First-principles data

Compound  Symmetry  Case  Theory  Remark  Result
SrLaZnRuO6  P21  temperature: 300  Boltzmann equation in r²SCAN  without scattering by spins  mean lattice thermal conductivity in r2SCAN at 300 K 3.13 W/(m K); lattice thermal conductivity in its worst direction at 300 K by the Boltzmann equation in r2SCAN 2.93 W/(m K); ratio of the best direction's lattice thermal conductivity to the worst's at 300 K by the Boltzmann equation in r2SCAN 1.14
ZnInAl2As3Se  Pm  temperature: 300  Boltzmann equation in r²SCAN  -  mean lattice thermal conductivity in r2SCAN at 300 K 11.5 W/(m K); lattice thermal conductivity in its worst direction at 300 K by the Boltzmann equation in r2SCAN 10.26 W/(m K); ratio of the best direction's lattice thermal conductivity to the worst's at 300 K by the Boltzmann equation in r2SCAN 1.30; mean width of the phonons, as a share of their frequency, at 300 K by the Boltzmann equation in r2SCAN 0.76 %; share of the lattice thermal conductivity that is tunnelling between modes at 300 K by the Boltzmann equation in r2SCAN 0.52 %